{"formula": "W2MoO6", "sg": "P-31m", "xc": "r2SCAN meta-GGA", "mean density of states in a window of roughly ±0.2 eV centred on E_F [states/eV per atom]": 0.407}